[HSE06 under pressure (with r²SCAN+rVV10's cells and pressures)] rocksalt calcium selenide: least direct HSE06 gap's slope with the logarithm of the volume = 1.55 eV
[HSE06 under pressure (with r²SCAN's cells and pressures)] HgPtF4 [I4/mcm, #140]: least direct HSE06 gap's slope with the logarithm of the volume = -5.30 eV